formula & symmetry & case & functional & result & experiment \\
\hline
norsethite BaMgC$_2$O$_6$ & R-3c & - & PBE0 & calculated bandgap energy 7.14 eV & - \\
niccolite (NiAs) & - & - & PBE & DOS within ~0.2 eV of E$_F$ 0.591 states/eV per atom; average Fermi velocity 5.571 10⁵ m/s & - \\
CsHg2ScCl6 & I-4m2 & - & the Bethe-Salpeter equation (on r²SCAN's bands) & lowest singlet exciton binding energy from the Bethe–Salpeter equation 0.707 eV; splitting between the lowest singlet and the lowest bright exciton 0.000 meV; total oscillator strength f$_{tot}$ of the first bright exciton 0.88 per nm³; f$_{osc}$ (first bright exciton, optimal polarization) 2.6 per nm³; E(S$_1$) − E(T$_1$) 666.9 meV & - \\
hexagonal BeZrSi & P6$_3$/mmc & - & r2SCAN & ρ$_{calc}$ 4.89 g/cm^3; decomposition energy ΔE$_d$ (compound minus competing phases) -106 meV per atom; cohesive energy E$_c$ 5.50 eV atom⁻¹; density of states at the Fermi level 0.14 per eV per atom & density = 4.95 g/cm³ (filled NiAs type, X-ray diffraction) \\
tetragonal ZrHfBa$_2$O$_6$ & P4/mmm & - & r2SCAN & ρ$_{calc}$ 7.22 g/cm^3; decomposition energy ΔE$_d$ (compound minus competing phases) 0 meV per atom; cohesive energy E$_c$ 6.94 eV atom⁻¹ & - \\
TaBO4 & I41/amd & temperature: 300 & Boltzmann equation in PET-MAD, on a structure that the potential relaxed and DFT didn't & average κ$_L$ at 300 K (MLIP, BTE) 40.21 W/m·K; MLIP-BTE lattice thermal conductivity κ$_L$ in the best-conducting direction at 300 K 45.86 W/m·K; lowest directional lattice thermal conductivity at 300 K from the Boltzmann transport equation with a machine-learning interatomic potential 37.38 W/m·K; max/min LTC anisotropy at 300 K (MLIP-BTE) 1.23; directionally averaged lattice thermal conductivity κ$_L$ of the isotopically pure crystal at 300 K from the phonon BTE with an ML potential 40.36 W/m·K; average fractional linewidth Γ/ω at T = 300 K from the phonon BTE with an ML potential 0.7 % & - \\
Zr2CuGa8 & P4/mmm & - & r2SCAN & ρ$_{calc}$ 7.22 g/cm^3; decomposition energy ΔE$_d$ (compound minus competing phases) 66 meV per atom; cohesive energy E$_c$ 3.79 eV atom⁻¹; density of states at the Fermi level 0.31 per eV per atom & - \\
rhombohedral ordered Ge$_{0.5}$Si$_{0.5}$C & R3m & - & SevenNet-0 (machine-learned potential) & average volume per atom 11.6 A^3/atom & - \\
tetragonal Ta$_3$Pb$_2$TlO$_{10}$ & P4/mmm & - & r2SCAN & m*$_{DOS}$,e 0.89 m_0; m*$_e$ along the lightest axis 0.30 m_0; vertical energy gap from the conduction band edge to the next band up 0.22 eV; m*$_{DOS}$,h 1.26 m_0; effective hole mass m$_h$* along the direction of smallest mass 0.51 m_0; effective hole mass m$_h$* along the direction of largest mass 3.52 m_0 & - \\
Fe1 O2 Tl1 & I-4 & - & r²SCAN+U & ΔE$_f$ -1.26 eV atom⁻¹ & - \\
tetragonal In$_2$Cd & I4/mmm & wavelength: 4000, thickness: 10 & r2SCAN & minimum principal-axis plasma energy ħω_p,min 9.97 eV; ratio of the second-largest to the largest principal plasma energy 1; reflectance at 4000 nm 98 %; −ε′/ε″ (4000 nm) 2.44; lightness in CIE L*a*b* colour space 96; a* 0.00 & - \\
tetrarooseveltite (BiAsO$_4$) & - & - & r²SCAN+rVV10 & net magnetization 0.00 Bohr magnetons per atom & - \\
CsCl-type RhIn & Pm-3m & - & PBE & DOS within ~0.2 eV of E$_F$ 0.589 states/eV per atom; average Fermi velocity 3.738 10⁵ m/s & - \\
RbMoRe2As3 & P21/m & - & HSE06 & calculated direct gap E$_g$^dir 0.70 eV & - \\
monoclinic Bi$_4$SnCd$_3$Na$_2$ & Cm & spin polarisation off & r2SCAN & ΔE$_f$ -0.16 eV atom⁻¹ & - \\
rhombohedral RbO$_3$Cl & R3m & same cell size and shape as RbO$_3$Br & r2SCAN & isotropic shear modulus μ (Hill approximation) 10.04 GPa; Hill Young's modulus E$_H$ 25.08 GPa; c$_{11}$ 33.49 GPa; c$_{12}$ 9.92 GPa; c$_{13}$ 11.70 GPa & - \\
tetragonal Al$_3$PtGd & I4mm & - & r2SCAN & calculated bandgap energy 0.00 eV & - \\
Y3Np2Au2In4 & Pbam & - & r2SCAN & ρ$_{calc}$ 9.48 g/cm^3; decomposition energy ΔE$_d$ (compound minus competing phases) -5 meV per atom; cohesive energy E$_c$ 4.08 eV atom⁻¹; density of states at the Fermi level 0.49 per eV per atom & - \\
hexagonal ZnNiCa & P6$_3$/mmc & - & r2SCAN & ρ$_{calc}$ 4.66 g/cm^3; cohesive energy E$_c$ 2.91 eV atom⁻¹; density of states at the Fermi level 0.50 per eV per atom & - \\
monoclinic Ta$_2$HfB$_7$ & C2/m & - & r2SCAN & ρ$_{calc}$ 11.23 g/cm^3; cohesive energy E$_c$ 7.28 eV atom⁻¹; density of states at the Fermi level 0.24 per eV per atom & - \\
orthorhombic PdCs$_2$I$_4$Br$_2$ & Imm2 & - & r²SCAN+rVV10 & effective hole mass m$_h$* along the direction of largest mass 1.528 m_0; splitting between the top two valence bands at the VBM 0.10 eV; heaviest directional mass among electrons and holes 1.53 m_0; max(m*$_{DOS}$,e, m*$_{DOS}$,h) 1.65 m_0 & - \\
orthorhombic NbHfSb & Pnma & - & r2SCAN & ΔE$_f$ -0.49 eV atom⁻¹ & - \\
monoclinic GaLiAs$_2$O$_7$ & C2 & - & r2SCAN & ρ$_{calc}$ 4.52 g/cm^3; decomposition energy ΔE$_d$ (compound minus competing phases) -3 meV per atom; cohesive energy E$_c$ 4.41 eV atom⁻¹ & GaLiAs2O7 (monoclinic): density = 4.543 g/cm³ (X-ray density from lattice parameters) \\
cubic ZnLiF$_3$ & Pm-3m & - & PET-OMAD-S (machine-learned potential) & average volume per atom 12.5 A^3/atom & - \\